DFT results

formula, symmetry, method, remark, result
Ta2MoCo, Fm-3m, PBEsol, -, magnetic moment 0.95 μB per formula unit
MnVO4, Cmcm, BLYP, other calculations of this phase find no net moment, net magnetic moment 2.06 μB/formula unit
Al16Co7Hf6, "Fm-3m, #225", r2SCAN, -, magnetic moment 6.42 μB/formula unit
Ni2NpGe2, "I4/mmm, #139", LDA, -, total magnetic moment 0.00 μB/formula unit